We ran r2SCAN on the (021) surface plane of Sr6La2Al4O15 [Cmc21] and found that its surface energy is 1.14 J/m².

When the (001) surface plane of NaNbS6 [Cc] is calculated with r2SCAN+rVV10 (remark: perhaps lowered by a distortion), the surface energy is 0.27 J/m².

When the (11-1) surface plane of NiV2O6 [C2/c] (terminated by O over V) is calculated with r2SCAN+U, the surface energy is 0.55 J/m².

We ran r2SCAN+rVV10 on the (10-14) surface of ZnIn2SnO6 [R3] and found that its surface energy is 1.49 J/m².

We ran r2SCAN+rVV10 on the (331) surface plane of Tl2PtCl6 [Fm-3m] (terminated by 2 Cl (out of TlCl3) over TlCl (out of TlCl3) and Pt) and found that its surface energy is 0.23 J/m².

We ran r2SCAN on the (101) surface plane of NbPd [P4/mmm] (d_slab = 13.8 Å) and found that its surface energy is 2.10 J/m².

We ran r2SCAN on the (01-12) surface plane of Ta2Co3Ni [R-3m] and found that its surface energy is 2.93 J/m².

We ran r2SCAN on the (100) surface plane of Sc5Se4 [I4/m] and found that its surface energy is 0.70 J/m².

When the (10-11) surface plane of V3ON [R-3] is calculated with r2SCAN, the surface energy is 1.82 J/m².

When the (310) surface plane of Cs2AgGaBr4Cl2 [I4/mmm] is calculated with r2SCAN+rVV10 (remark: perhaps lowered by a distortion), the surface energy is 0.27 J/m².

When the (110) surface plane of Sc4RhGa3 [P4/mmm] (d_slab = 7.0 Å) is calculated with r2SCAN, the surface energy is 1.37 J/m².

We ran r2SCAN+U on the (011) surface plane of β-NiC2O4 (terminated by O over O and C) and found that its surface energy is 0.35 J/m².

When the (01-15) surface plane of CaY3O2N2 [R-3m] is calculated with r2SCAN, the surface energy is 1.27 J/m².

When the (010) surface plane of AlTiNbO6 [Pc] is calculated with r2SCAN, the surface energy is 1.12 J/m².

We ran r2SCAN on the (001) surface plane of double perovskite Sr2InTaO6 and found that its surface energy is 1.27 J/m².

When the (10-11) surface plane of Nb2W2AlC3 [P63/mmc] is calculated with r2SCAN, the surface energy is 2.06 J/m².